CaScRuO₆ (P3̄1c) by r²SCAN → electric field gradient Vzz at Ca -0.68 ×10²¹ V/m², η of the EFG at Ca 0.00, magnitude of the Ca quadrupole coupling constant 0.666 MHz, highest Ca NQR frequency 0.143 MHz, electric field gradient Vzz at Sc 1.23 ×10²¹ V/m², η of the EFG at Sc 0.00
TaNb₅As₂P₄ (P1) by r²SCAN → volume 16.5 Å3/atom